Computed values

Sc6Fe2Pt (Immm, #71) by DFT-r2SCAN -> E_above_hull 86 meV atom⁻¹, cohesive energy 4.67 eV per atom, DOS at E_F 0.93 per eV per atom, bare Sommerfeld coefficient 19.71 mJ/(mol K²), density 5.46 g/cm^3, ΔE_f with SOC -0.317 eV per atom
Ca2As2Te (I4/mmm, #139) by r2SCAN+rVV10 -> E_above_hull 110 meV atom⁻¹, cohesive energy 3.81 eV per atom, DOS at E_F 0.27 per eV per atom, bare Sommerfeld coefficient 3.20 mJ/(mol K²), density 4.69 g/cm^3, ΔE_f with SOC -1.191 eV per atom